crystal  space group  system  functional  result
Rb2HfF6  P-3m1, #164  (10-10) surface plane, top layer Rb, then F  DFT-r2SCAN  γ_surf 0.21 J/m²
Mg2Ag5Ga5  C2/m  -  DFT-r2SCAN  unscreened free-carrier plasma energy ħω_p 6.94 eV; minimum principal-axis bare plasma energy ħω_p,min 6.38 eV; lowest plasmon frequency 11.68 eV; localized surface plasmon resonance quality factor −ε1/ε2 at 633 nm 1.1; solar absorptance at zero transmittance 19 %; daylight transmission at 10 nm thickness 19 %
Mg3N2  P63/mmc, #194  -1.5% biaxial strain parallel to (0001)  DFT (LDA)  frequency of the lowest Γ-point optical mode (negative values denote imaginary frequencies) 138.1 cm-1
NiPtZn2  Fm-3m, #225  -  DFT-r2SCAN  Js 0.077 T; spin polarization of the density of states at the Fermi level 3 %